Task: estimate the r2SCAN result for HgHoSc in #62.
Answer: unit-cell volume (12 atoms) 294.8 Å³ and volume per atom 24.57 Å³

Task: estimate the r2SCANh result for B2CeCo3 in #191.
Answer: unit-cell volume (Z = 1) 66.60 Å³ and volume per atom 11.10 Å³